Ti2FeCu (Fm-3m)
functional: r2SCAN meta-GGA
energy above the hull (EAH): 53 meV atom⁻¹
crystal binding energy relative to isolated atoms: 4.61 eV/atom
density of states at the Fermi level: 0.70 per eV per atom
band value of the electronic specific heat coefficient: 6.60 mJ/(mol K²)
theoretical density: 6.43 g/cm³

AgSn2SbSe4 (P2/m)
functional: r2SCAN+rVV10
energy above the hull (EAH): 51 meV atom⁻¹
crystal binding energy relative to isolated atoms: 3.27 eV/atom
density of states at the Fermi level: 0.13 per eV per atom
band value of the electronic specific heat coefficient: 2.40 mJ/(mol K²)
theoretical density: 6.53 g/cm³
formation enthalpy with spin-orbit coupling: -0.301 eV/atom

Th2RhB10 (Pbam)
functional: r2SCAN meta-GGA
energy above the hull (EAH): 0.0 meV atom⁻¹
crystal binding energy relative to isolated atoms: 6.75 eV/atom
density of states at the Fermi level: 0.18 per eV per atom
band value of the electronic specific heat coefficient: 5.3 mJ/(mol K²)
theoretical density: 8.17 g/cm³
formation enthalpy with spin-orbit coupling: -0.654 eV/atom

Sr2Cu2Sn3 (Cmcm)
functional: r2SCAN meta-GGA
energy above the hull (EAH): 85 meV atom⁻¹
crystal binding energy relative to isolated atoms: 3.43 eV/atom
density of states at the Fermi level: 0.38 per eV per atom
band value of the electronic specific heat coefficient: 6.23 mJ/(mol K²)
theoretical density: 6.16 g/cm³
formation enthalpy with spin-orbit coupling: -0.410 eV/atom

Th4PSe4 (C2/m)
functional: r2SCAN+rVV10
energy above the hull (EAH): 28 meV atom⁻¹
crystal binding energy relative to isolated atoms: 6.29 eV/atom
density of states at the Fermi level: 0.41 per eV per atom
band value of the electronic specific heat coefficient: 8.64 mJ/(mol K²)
theoretical density: 8.34 g/cm³
formation enthalpy with spin-orbit coupling: -1.865 eV/atom

CoIr5Al4 (P4/mmm)
functional: r2SCAN meta-GGA
energy above the hull (EAH): 24 meV atom⁻¹
crystal binding energy relative to isolated atoms: 6.28 eV/atom
density of states at the Fermi level: 0.25 per eV per atom
band value of the electronic specific heat coefficient: 6.0 mJ/(mol K²)
theoretical density: 14.04 g/cm³
formation enthalpy with spin-orbit coupling: -0.781 eV/atom

YIrPtGe2 (P4/nmm)
functional: r2SCAN meta-GGA
energy above the hull (EAH): 51 meV atom⁻¹
crystal binding energy relative to isolated atoms: 5.80 eV/atom
density of states at the Fermi level: 0.45 per eV per atom
band value of the electronic specific heat coefficient: 5.35 mJ/(mol K²)
theoretical density: 11.37 g/cm³
formation enthalpy with spin-orbit coupling: -0.850 eV/atom

Sr3Au2Sn3 (Cmcm)
functional: r2SCAN meta-GGA
energy above the hull (EAH): 33 meV atom⁻¹
crystal binding energy relative to isolated atoms: 3.53 eV/atom
density of states at the Fermi level: 0.40 per eV per atom
band value of the electronic specific heat coefficient: 7.60 mJ/(mol K²)
theoretical density: 7.41 g/cm³
formation enthalpy with spin-orbit coupling: -0.786 eV/atom

Γ phase (Fe4Zn9)
functional: r2SCAN meta-GGA
energy above the hull (EAH): 0.0 meV atom⁻¹
crystal binding energy relative to isolated atoms: 2.48 eV/atom
density of states at the Fermi level: 0.31 per eV per atom
band value of the electronic specific heat coefficient: 9.6 mJ/(mol K²)
theoretical density: 7.70 g/cm³

Mg2Zn4Ga5 (Immm)
functional: r2SCAN meta-GGA
energy above the hull (EAH): 121 meV atom⁻¹
crystal binding energy relative to isolated atoms: 2.11 eV/atom
density of states at the Fermi level: 0.33 per eV per atom
band value of the electronic specific heat coefficient: 8.6 mJ/(mol K²)
theoretical density: 5.78 g/cm³

VFePt14 (P4/mmm)
functional: r2SCAN meta-GGA
energy above the hull (EAH): 25 meV atom⁻¹
crystal binding energy relative to isolated atoms: 5.78 eV/atom
density of states at the Fermi level: 1.06 per eV per atom
band value of the electronic specific heat coefficient: 39.8 mJ/(mol K²)
theoretical density: 19.66 g/cm³
formation enthalpy with spin-orbit coupling: -0.213 eV/atom

Th2Co (C2/m)
functional: r2SCAN meta-GGA
energy above the hull (EAH): 7 meV atom⁻¹
crystal binding energy relative to isolated atoms: 5.67 eV/atom
density of states at the Fermi level: 0.89 per eV per atom
band value of the electronic specific heat coefficient: 6.33 mJ/(mol K²)
theoretical density: 11.81 g/cm³
formation enthalpy with spin-orbit coupling: -0.151 eV/atom

Ca3Ni7B2 (R-3m)
functional: r2SCAN meta-GGA
energy above the hull (EAH): 0.0 meV atom⁻¹
crystal binding energy relative to isolated atoms: 4.58 eV/atom
density of states at the Fermi level: 0.21 per eV per atom
band value of the electronic specific heat coefficient: 6.0 mJ/(mol K²)
theoretical density: 5.79 g/cm³

Ag3OsBr9 (Cc)
functional: r2SCAN+rVV10
energy above the hull (EAH): 44 meV atom⁻¹
crystal binding energy relative to isolated atoms: 2.69 eV/atom
density of states at the Fermi level: 0.38 per eV per atom
band value of the electronic specific heat coefficient: 11.6 mJ/(mol K²)
theoretical density: 5.54 g/cm³
formation enthalpy with spin-orbit coupling: -0.269 eV/atom

Ba5Al4Bi5 (P4nc)
functional: r2SCAN+rVV10
energy above the hull (EAH): 56 meV atom⁻¹
crystal binding energy relative to isolated atoms: 3.54 eV/atom
density of states at the Fermi level: 0.55 per eV per atom
band value of the electronic specific heat coefficient: 18.1 mJ/(mol K²)
theoretical density: 6.32 g/cm³
formation enthalpy with spin-orbit coupling: -0.765 eV/atom

YMg5 (P6/mmm)
functional: r2SCAN meta-GGA
energy above the hull (EAH): 67 meV atom⁻¹
crystal binding energy relative to isolated atoms: 2.11 eV/atom
density of states at the Fermi level: 0.52 per eV per atom
band value of the electronic specific heat coefficient: 7.38 mJ/(mol K²)
theoretical density: 2.33 g/cm³

ScMg5Pd2 (Immm)
functional: r2SCAN meta-GGA
energy above the hull (EAH): 105 meV atom⁻¹
crystal binding energy relative to isolated atoms: 2.94 eV/atom
density of states at the Fermi level: 0.50 per eV per atom
band value of the electronic specific heat coefficient: 9.52 mJ/(mol K²)
theoretical density: 4.02 g/cm³

Nb3N2 (R-3c)
functional: r2SCAN meta-GGA
energy above the hull (EAH): 34 meV atom⁻¹
crystal binding energy relative to isolated atoms: 6.91 eV/atom
density of states at the Fermi level: 0.51 per eV per atom
band value of the electronic specific heat coefficient: 5.95 mJ/(mol K²)
theoretical density: 8.20 g/cm³

La4P2SeCl (P2/m)
functional: r2SCAN+rVV10
energy above the hull (EAH): 0.0 meV atom⁻¹
crystal binding energy relative to isolated atoms: 5.58 eV/atom
density of states at the Fermi level: 0.42 per eV per atom
band value of the electronic specific heat coefficient: 7.84 mJ/(mol K²)
theoretical density: 5.55 g/cm³

Ca2Bi (P4/nmm)
functional: r2SCAN+rVV10
energy above the hull (EAH): 56 meV atom⁻¹
crystal binding energy relative to isolated atoms: 3.21 eV/atom
density of states at the Fermi level: 0.11 per eV per atom
band value of the electronic specific heat coefficient: 0.81 mJ/(mol K²)
theoretical density: 4.95 g/cm³
formation enthalpy with spin-orbit coupling: -0.858 eV/atom

FeRh3Ir (P21/m)
functional: r2SCAN meta-GGA
energy above the hull (EAH): 32 meV atom⁻¹
crystal binding energy relative to isolated atoms: 5.70 eV/atom
density of states at the Fermi level: 0.95 per eV per atom
band value of the electronic specific heat coefficient: 11.20 mJ/(mol K²)
theoretical density: 13.6 g/cm³
formation enthalpy with spin-orbit coupling: -0.085 eV/atom

Mg6InSn (P4/mmm)
functional: r2SCAN meta-GGA
energy above the hull (EAH): 30 meV atom⁻¹
crystal binding energy relative to isolated atoms: 2.11 eV/atom
density of states at the Fermi level: 0.37 per eV per atom
band value of the electronic specific heat coefficient: 7.04 mJ/(mol K²)
theoretical density: 3.55 g/cm³
formation enthalpy with spin-orbit coupling: -0.124 eV/atom

Sr4In2N (I41/amd)
functional: r2SCAN meta-GGA
energy above the hull (EAH): 0.0 meV atom⁻¹
crystal binding energy relative to isolated atoms: 3.04 eV/atom
density of states at the Fermi level: 0.42 per eV per atom
band value of the electronic specific heat coefficient: 6.86 mJ/(mol K²)
theoretical density: 4.69 g/cm³
experiment: density = 4.69 g/cm³ (tetragonal, calculated from X-ray cell)

La4Rh6O19 (I23)
functional: r2SCAN meta-GGA
energy above the hull (EAH): 10 meV atom⁻¹
crystal binding energy relative to isolated atoms: 5.44 eV/atom
density of states at the Fermi level: 0.28 per eV per atom
band value of the electronic specific heat coefficient: 19.4 mJ/(mol K²)
theoretical density: 6.80 g/cm³